DFT results

[r2SCAN] Tb₃CuSiSe₇ in No. 173 (remark: 4f levels left out): hull distance = 0.0 meV per atom, crystallographic density D_x = 6.70 g/cc; vs expt.: density 6.595 g/cm³ (hexagonal, calculated from X-ray cell)
[r2SCAN] SrZrF6 in Cmme: hull distance = 0.0 meV per atom, cohesive energy of the solid = 5.76 eV atom⁻¹, crystallographic density D_x = 4.41 g/cc
[r2SCAN] Y₂O₂(CO₃) in No. 15: hull distance = 0.0 meV per atom, cohesive energy of the solid = 6.85 eV atom⁻¹, crystallographic density D_x = 4.62 g/cc
[r2SCAN] Ba₃Ho₂Cu₂PtO₁₀ in No. 12 (remark: 4f levels left out): hull distance = 0.0 meV per atom, crystallographic density D_x = 7.92 g/cc, net magnetisation without the 4f contribution = 0.00 μB per formula unit, ΔE_f with SOC = -2.431 eV atom⁻¹
[r2SCAN] Li₃Sr₃La₅O₁₂ in No. 6: hull distance = 25 meV per atom, cohesive energy of the solid = 5.92 eV atom⁻¹, crystallographic density D_x = 5.84 g/cc
[r2SCAN] K₂SnF₆·H₂O in No. 70: hull distance = 42 meV per atom, cohesive energy of the solid = 3.94 eV atom⁻¹, crystallographic density D_x = 3.03 g/cc, ΔE_f with SOC = -2.459 eV atom⁻¹; vs expt.: K2SnF6(H2O) (monoclinic): density 3.053 g/cm³
[r2SCAN] Cu₂Pd₃O₈ in No. 12: hull distance = 45 meV per atom, cohesive energy of the solid = 3.81 eV atom⁻¹, crystallographic density D_x = 6.65 g/cc
[r²SCAN+rVV10] C₁₀H₂₃NO₄ in No. 2: hull distance = 107 meV per atom, cohesive energy of the solid = 4.24 eV atom⁻¹, crystallographic density D_x = 1.29 g/cc
[r²SCAN+rVV10] Ba₂CeBr₈ in No. 12: hull distance = 108 meV per atom, cohesive energy of the solid = 3.96 eV atom⁻¹, crystallographic density D_x = 4.03 g/cc
[r²SCAN+rVV10] RbK₂AlSb₂ in No. 72: hull distance = 19 meV per atom, cohesive energy of the solid = 2.55 eV atom⁻¹, crystallographic density D_x = 3.12 g/cc, ΔE_f with SOC = -0.549 eV atom⁻¹
[r2SCAN] Tl5AtF8 in I-4: hull distance = 26 meV per atom, crystallographic density D_x = 7.65 g/cc, ΔE_f with SOC = -1.773 eV atom⁻¹
[r²SCAN+U] CaMn2O4 in Fddd: hull distance = 50 meV per atom, crystallographic density D_x = 4.30 g/cc; vs expt.: CaMn2O4 (marokite, Pbcm): density 4.63 g/cm³ (calculated from X-ray cell)
[r2SCAN] LaCu₃Se₃ in No. 162: hull distance = 36 meV per atom, cohesive energy of the solid = 4.23 eV atom⁻¹, crystallographic density D_x = 6.34 g/cc
[r²SCAN+U] AcScPuO₆ in No. 163: hull distance = 65 meV per atom, crystallographic density D_x = 7.21 g/cc
[r²SCAN+rVV10] Hg₂SnCl₆ in No. 15: hull distance = 58 meV per atom, cohesive energy of the solid = 2.35 eV atom⁻¹, crystallographic density D_x = 4.65 g/cc, ΔE_f with SOC = -0.923 eV atom⁻¹
[r2SCAN] ScGaO₃ in No. 62: hull distance = 56 meV per atom, cohesive energy of the solid = 5.99 eV atom⁻¹, crystallographic density D_x = 5.40 g/cc